Calculated properties

Within RPBE, Ru5V2HfGe2 (0001) (R-3m) is found to have a DFT-RPBE adsorption energy E_ad of molecularly adsorbed N2 of -1.21 eV.